With HSE06+D3(BJ), we obtain for MoTiNbS6 (space group P3m1, No. 156) a unit cell volume of 156.6 Å³ and a number of atoms in the cell of 9.